Computed values

Calculations on SrGaGeH (space group P3m1) with r2SCAN+rVV10 yield a conventional cell volume of 75.56 Å³ and a number of atoms in the cell of 4.
With HSE, we obtain for CaRuCuSi2 (space group I-4m2) a unit cell volume (Z = 2) of 163.2 Å³.
With r²SCAN, we obtain for Mg4HgS4Te (space group Cm) a cell volume of 498.4 Å³ and a number of atoms in the cell of 20.
Calculations on Pt$_2$SbTe (space group P$\bar{6}$m2) with r²SCAN yield a unit cell volume (Z = 1) of 85.84 Å³.